Simulation summary

K3DySi2O7 (P63/mcm) was studied in r²SCAN, where its m_e* equals 0.58 m0.